{"compound": "W₃Mo₅", "space_group": "Imm2, orthorhombic", "system": "on the lattice of Nb3Mo5", "method": "r2SCAN", "DOS within ~0.2 eV of E_F [states/eV per atom]": 0.501}
{"compound": "HfGeS4", "space_group": "Cmc21", "method": "r2SCAN+rVV10", "energy above the convex hull [meV/atom]": 84, "energy of cohesion [eV per atom]": 4.86, "crystal density [g/cm3]": 4.86, "ΔE_f with SOC [eV per atom]": -1.016}
{"compound": "Fe₃NiAs₈", "space_group": "P2/m, monoclinic", "method": "r2SCAN+SOC", "orbital moment μ_L of Ni for b-axis magnetisation [μ_B]": 0.005}
{"compound": "orthorhombic CaTiO3", "space_group": "Pnma", "system": "(010) surface, ending in O over Ti, from the bulk band edges", "method": "HSE06", "surface IP [eV]": 7.63}
{"compound": "Ti₄Rh₂Pd₃", "space_group": "C2/m, monoclinic", "method": "r2SCAN", "V_zz(Rh) [×10²¹ V/m²]": -7.78, "η of the EFG at Rh": 0.93}
{"compound": "LiNb6Cl19", "space_group": "Pmma", "method": "r2SCAN+rVV10", "energy above the convex hull [meV/atom]": 0.0, "energy of cohesion [eV per atom]": 4.28, "crystal density [g/cm3]": 3.38}
{"compound": "YMgCuP₂", "space_group": "P3m1, trigonal", "method": "HSE06+SOC", "intrinsic carrier concentration at 600 K [per cm³]": 3.7e+16, "intrinsic carrier concentration at 900 K [per cm³]": 8.8e+17}
{"compound": "SrCa₇In₁₆O₃₂", "space_group": "P4̄3m, cubic", "method": "r2SCANh", "calculated E_gap [eV]": 3.41}
{"compound": "Zr₂TiMo₃N₆", "space_group": "P312, trigonal", "system": "neutral Mo vacancy defect (site 2 of 3), 36-atom cell, from the pure elements", "method": "r2SCAN", "formation enthalpy [eV]": 2.61}
{"compound": "Zr₃PdPt₂Al₃", "space_group": "P6̄2m, hexagonal", "method": "r2SCAN", "plasma frequency ω_p [eV]": 3.06, "rms band velocity at the Fermi level [×10⁵ m/s]": 5.15, "resistivity–mean free path product (ρλ) [×10⁻¹⁶ Ω m²]": 27.6, "plasma frequency along the direction where it is lowest [eV]": 0.91, "plasma frequency along the direction where it is highest [eV]": 5.14, "product of resistivity and electron mean free path along the most favourable axis [×10⁻¹⁶ Ω m²]": 9.79}
{"compound": "Rb₂Pt₃S₄", "space_group": "Fmmm, orthorhombic", "method": "GW (G0W0 from PBE)", "calculated E_gap [eV]": 2.37}
{"compound": "Ti₆MnAs", "space_group": "Pm3̄, cubic", "system": "double counting: fixed, bands: pbesol, kelvin: 600", "method": "PBEsol+DMFT at 600 K with a fixed double counting, paramagnetic", "energy gap from paramagnetic DMFT [eV]": 0.0, "DMFT mass enhancement 1/Z": 1.72, "electronic specific heat coefficient γ per formula unit from dynamical mean-field theory [mJ/(mol K²)]": 61.9, "long-lived local magnetic moment (DMFT) [μ_B]": 1.77, "instantaneous local moment (DFT+DMFT) [μ_B]": 2.65}
{"compound": "Rb₃Ca₂Br₇", "space_group": "I4/mmm, tetragonal", "method": "r2SCAN+rVV10", "ab-plane effective electron mass [m₀]": 0.39, "electron mass parallel to the c-axis [m₀]": 0.41}
{"compound": "Sr₂FeO₃F", "space_group": "P4/nmm, tetragonal", "method": "r2SCAN+U", "energy offset ΔE to the next same-spin valence band [eV]": 0.00}
{"compound": "gallium(III) arsenide (GaAs)", "system": "Cu dopant on a Ga site adjacent to an As antisite on the Ga site", "method": "r2SCAN", "charge-state transition level (0/+1) referenced to the VBM [eV]": 0.00, "charge-state transition level (-1/0) referenced to the VBM [eV]": 0.76}
{"compound": "KAlH₄P₄O₁₄", "space_group": "P1̄, triclinic", "system": "neutral H vacancy defect, site 2i at 0.31 1.0 0.62, H-rich", "method": "r2SCAN+rVV10", "unrelaxed formation energy E_f [eV]": 3.24, "ΔM_tot [μ_B]": 1}
{"compound": "SbSe2", "space_group": "P-3m1", "method": "r2SCAN+rVV10", "R(450 nm) [%]": 39, "R(550 nm) [%]": 34, "R(633 nm) [%]": 28, "R(650 nm) [%]": 28}
{"compound": "Heusler Ru2HfSn", "space_group": "Fm-3m", "method": "PBE", "E_form [eV per atom]": -0.59}
{"compound": "La₂MoO₆ (101) surface", "space_group": "I4₁/acd, tetragonal", "system": "outermost layer O, subsurface a half-occupied layer of O, La and Mo", "method": "r2SCAN", "surface energy γ [J m⁻²]": 0.83}
{"compound": "garnet-type Ca₃Zn₃Te₂O₁₂", "system": "Li dopant on a Zn site, in the growth that favours it most", "method": "r2SCAN with HSE06 band edges", "remark": "further charges may be stable", "formation energy in the +1 charge state with the Fermi level at the valence band maximum [eV]": 1.59, "formation energy in the 0 charge state with the Fermi level at the valence band maximum [eV]": 1.50, "formation energy in the -1 charge state with the Fermi level at the valence band maximum [eV]": 2.63}
{"compound": "BaZn2(PO4)2", "space_group": "P21/c", "system": "self-trapped hole", "method": "r2SCAN", "trapping energy E_trap [eV]": 0.96, "energy level above the valence band maximum [eV]": 2.29, "distortion energy E_dist [eV]": 1.33}
{"compound": "LiNpSnCl₆", "space_group": "P3̄1c, trigonal", "method": "r2SCAN+rVV10", "Np magnetic moment [μ_B]": 3.68}
{"compound": "HfCu₄Si₂ (201) surface", "space_group": "P4₂/mnm, tetragonal", "method": "r2SCAN", "surface energy γ [J m⁻²]": 1.83}
{"compound": "Bi₄Se₅S", "space_group": "C2/m, monoclinic", "method": "TASK", "calculated min. direct gap minus E_g (TASK mGGA) [eV]": 0.23}